- CaMnTi8(PO4)12 (space group R-3): r2SCAN+U energy above the convex hull 0.0 meV/atom, density ρ 2.99 g cm⁻³
- GaCl3 (space group P2_1/c), at 8 GPa: DFT-LDA theoretical bandgap 2.88 eV
- ScCo6Ge6 (space group P6/mmm), (10-11) facet: r²SCAN surface energy σ 1.56 J/m2
- C9H20Cl2N2O5Pt (space group P-1): r2SCAN+rVV10 carbon 2p occupation number per atom 2.8, VBM-referenced center of mass of the occupied C 2p partial DOS -5.01 eV, oxygen 2p occupation number per atom 4.6, VBM-referenced center of mass of the occupied O 2p partial DOS -3.27 eV, chlorine 3p occupation number per atom 5.5, VBM-referenced center of mass of the occupied Cl 3p partial DOS -1.69 eV
- Ba2CaUO6 (space group P21/c), holes: r2SCAN + spin-orbit coupling Seebeck coefficient S at T = 900 K and doping concentration 1e+18 cm⁻³ 812 μV/K, Seebeck coefficient S at T = 900 K and doping concentration 1e+19 cm⁻³ 613 μV/K, Seebeck coefficient S at T = 900 K and doping concentration 1e+20 cm⁻³ 415 μV/K, Seebeck coefficient S at T = 900 K and doping concentration 1e+21 cm⁻³ 215 μV/K
- SnS (space group Cmc2_1), electrons in the conduction band: r2SCAN + spin-orbit coupling Seebeck coefficient S at room temperature and doping concentration 1e+18 cm⁻³ -379 μV/K, Seebeck coefficient S at room temperature and doping concentration 1e+19 cm⁻³ -191 μV/K, Seebeck coefficient S at room temperature and doping concentration 1e+20 cm⁻³ -68 μV/K, Seebeck coefficient S at room temperature and doping concentration 1e+21 cm⁻³ -42 μV/K
- Hf3TaC4 (space group P4/mmm): r²SCAN magnetization M 0.00 Bohr magnetons per atom
- SrBe3O4 (space group P-62c), temperature: 300: r²SCAN LTC in the direction of easiest heat flow at room temperature from the phonon Boltzmann equation at the r2SCAN level 9.24 W/(m K), lattice contribution to the thermal conductivity at room temperature (directional average, single isotope per element, r2SCAN + BTE) 9.14 W/(m K), proportion of heat-carrying phonon scattering due to four-phonon interactions in an r2SCAN BTE calculation at room temperature 7.9 %, MFP below which phonons contribute 50% of κ_lat at room temperature (r²SCAN, BTE) 9.9 nm, κL along a at room temperature (BTE, r2SCAN) 9.24 W/(m K), b-axis κl at room temperature obtained by solving the BTE with the r²SCAN functional 9.24 W/(m K)
- non-crystalline indium zinc germanium oxide (In0.36Zn0.35Ge0.29O1.47): r2SCAN+rVV10 (remark: a learned potential made the glass) density ρ 5.807 g cm⁻³, Young's modulus E 97.678 GPa, average coordination number of the cations 4.904, average bond length 2.016 Å, ΔEf -1.723 eV atom⁻¹
- Rb2Pt3S4 (space group Fmmm): HSE high-frequency relative permittivity 5.54, optical refractive index 2.35, birefringence 0.495, electronic zero-frequency reflectivity R(0) 0.163, electronic contribution to the polarizability 31.6 Å³ per formula unit
- AgCrZrS4 (space group P2): r²SCAN cell volume per atom 20.6 Å³/atom
- Y6SiSe2S3 (space group C2/m): r²SCAN average volume of yttrium atoms by Bader partitioning 15.7 Å3, average volume of silicon atoms by Bader partitioning 32.8 Å3, average volume of selenium atoms by Bader partitioning 31.1 Å3, average volume of sulfur atoms by Bader partitioning 28.0 Å3
- SrCaGa3 (space group Cmcm): r²SCAN gallium 4s occupation number per atom 1.2, DOS-weighted average of E − EF over occupied Ga 4s states -6.25 eV, gallium 4p occupation number per atom 2.7, DOS-weighted average of E − EF over occupied Ga 4p states -1.92 eV
- Pnma Nb2C(100) on I-42d AgAlTe2(101): r2SCAN+rVV10 closest atomic contact across the interface 2.05 Å, interface dipole Δ -1.29 eV
- Zn2Ta2O7 (space group C2/m), electrons in the conduction band: r2SCAN + spin-orbit coupling (PF/τ)_max (300 K) 5.4 ×10¹⁰ W/(m K² s), (PF/τ)_max (600 K) 13 ×10¹⁰ W/(m K² s), (PF/τ)_max (900 K) 19 ×10¹⁰ W/(m K² s)
- SrMgP3O2N5 (space group P2_1/c), missing N atom, site 4e at 0.32 0.02 0.7: DD-RSH-CAM (remark: further charges may be stable) E(0/1+) - E_VBM 3.93 eV, E_CBM - E(0/1+) 3.01 eV, E(1-/0) - E_VBM 3.97 eV, E_CBM - E(1-/0) 2.97 eV, E(2-/1-) - E_VBM 6.72 eV, E_CBM - E(2-/1-) 0.22 eV